When HfO6Sc3 [No. 11] is calculated with DFT-HSE06, the unit cell volume is 218.9 Å³ and the number of atoms in the cell is 20.
We ran DFT-r2SCAN on Al4Ga2O9 [No. 12] and found that its unit cell volume is 580.8 Å³ and its number of atoms in the cell is 60.